Calculated properties

When a neutral Al-on-As antisite in InAlPAs (Cc) (32-atom cell, from the pure elements) is calculated with SevenNet-l3i5 (machine-learned potential), the formation energy E_f is 2.25 eV. When a neutral vacant Pb site (Vac_Pb) (site 2 of 2) in CsTlPb₂F₆ (R3) (30-atom supercell, referenced to the pure elements) is calculated with DFT (r2SCAN) (remark: doubtful: it includes the strain energy of another functional's geometry), the formation energy E_f is 4.16 eV. When a neutral vacant Zr site (Vac_Zr) in ZrTiGe₂O₈ (Immm) (48-atom supercell, referenced to the pure elements) is calculated with MACE-MPA-0 (machine-learned potential), the formation energy E_f is 14.28 eV. We ran DFT (PBEsol) on neutral Sb on the Ga site (Sb_Ga) in GaBSb₂ (R3m) (28-atom supercell, referenced to the pure elements) and found that its formation energy E_f is 1.97 eV. When a neutral Y vacancy in D019 YAl3 (P63/mmc) (24-atom cell, Al-rich) is calculated with LAK (remark: doubtful: it includes the strain energy of another functional's geometry), the formation energy E_f is 1.72 eV. We ran DFT (PBE) on a neutral Te-on-Re antisite in ReSTe (I-4m2) (24-atom cell, from the pure elements) (remark: doubtful: it includes the strain energy of another functional's geometry) and found that its formation energy E_f is 4.67 eV. When a neutral Zr vacancy in anatase-type ZrO2 (I41/amd) (30-atom cell, Zr-rich) is calculated with DFT (PBEsol), the formation energy E_f is 17.93 eV. When a neutral Si-on-Sn antisite (site 1 of 4) in Sn2SiGe3 (P3m1) (36-atom cell, from the pure elements) is calculated with DFT (r2SCAN) (remark: doubtful: it includes the strain energy of another functional's geometry), the formation energy E_f is -0.13 eV. When a neutral vacant Sb site (Vac_Sb) (site 2 of 2) in Sb₄S₃Te₃ (P1̄) (30-atom supercell, referenced to the pure elements) is calculated with MACE-MPA-0 (machine-learned potential), the formation energy E_f is 0.68 eV. We ran DFT (r2SCAN) on a neutral Si-on-C antisite (next to 1 Nb and 3 Si) in NbSiC2 (P63mc) (32-atom cell, from the pure elements) and found that its formation energy E_f is 1.84 eV. We ran DFT (LDA) on a neutral vacant H site (Vac_H) (next to 4 Ti) in ZrTiH₂ (P4̄m2) (32-atom supercell, referenced to the pure elements) (remark: doubtful: it includes the strain energy of another functional's geometry) and found that its formation energy E_f is 1.39 eV. We ran DFT (PBE) on a neutral vacant Ta site (Vac_Ta) (site 1 of 2) in Ta₄NbN₅ (P6̄m2) (40-atom supercell, referenced to the pure elements) (remark: doubtful: it includes the strain energy of another functional's geometry) and found that its formation energy E_f is 3.22 eV.